- O6RuSb2 (No. 136): DFT-r2SCAN density 6.98 g/cm³, energy above competing phases 92 meV/atom, cohesive energy 4.47 eV/atom, states at Fermi level 0.32 per eV per atom
- Cl8Cu2RuTl (No. 2): r2SCAN+rVV10 sizes of spin moments (with spin-orbit coupling, Cu) 0.34 μB, sizes of spin moments (with spin-orbit coupling, Ru) 1.19 μB
- Cu2PdZn6 (No. 189): DFT-r2SCAN wavelength (dip in reflectance) 520 nm, reflectance (dip in reflectance) 55 %
- F4SrZn (No. 88), Li replacing Sr: r2SCAN with HSE06 band edges zero phonon line (electron capture at charge 0) 6.64 eV, relaxation energy (electron capture at charge 0) 3.70 eV, mean phonon energy (electron capture at charge 0) 40 meV, lower bound on the Huang Rhys factor (electron capture at charge 0) 91.9, classical barrier to nonradiative capture (electron capture at charge 0) 0.59 eV, emission peak if radiative (electron capture at charge 0) 2.94 eV